Compound; Theory; Remark; Result
ZrO₂ with a CoCu overlayer; r2SCAN; a learned potential made the glass; "work function of the parted electrode 4.38 eV; unrelaxed work of separation 1.57 J/m²"
Al₂O₃ with a BeSi₃ overlayer; r2SCAN; a learned potential made the glass; "work function of the parted electrode 4.360 eV; unrelaxed work of separation 2.379 J/m²"
crystalline W3VN4 on amorphous ZrO2 with 2 O/nm² between them; r2SCAN; a learned potential made the glass; "work function of the parted electrode 4.901 eV; unrelaxed work of separation 3.395 J/m²"
ZrO₂ with a Fe₃Ir overlayer; r2SCAN; a learned potential made the glass; "work function of the parted electrode 4.257 eV; unrelaxed work of separation 2.367 J/m²"
HfO₂ with a Ca₃Ni overlayer; r2SCAN; a learned potential made the glass; work function of the parted electrode 2.834 eV
largely disordered PdZr on amorphous ZrO2 with 7 O/nm² between them; r2SCAN; a learned potential made the glass; work function of the parted electrode 4.356 eV
HfO₂ with a crystalline Ni₃Al overlayer; r2SCAN; a learned potential made the glass; "work function of the parted electrode 4.734 eV; unrelaxed work of separation 1.651 J/m²"
ZrO₂ with a crystalline Nb₃MoN₄ overlayer, with 4.5 O/nm² at the interface; r2SCAN; a learned potential made the glass; work function of the parted electrode 6.107 eV